| formula | space group | system | theory | thermopower at 600 K for a doping level of 1e+18 cm⁻³ [uV/K] | thermopower at 600 K for a doping level of 1e+19 cm⁻³ [uV/K] | thermopower at 600 K for a doping level of 1e+20 cm⁻³ [uV/K] | thermopower at 600 K for a doping level of 1e+21 cm⁻³ [uV/K] |
|---|---|---|---|---|---|---|---|
| Sr3Al3N5 | P-1, no. 2 | hole-type charge carriers | r²SCAN with spin–orbit coupling | 737 | 539 | 340 | 142 |
| ScAlWO6 | P-31c, no. 163 | hole-type charge carriers | HSE06 with spin–orbit coupling | 807 | 609 | 411 | 217 |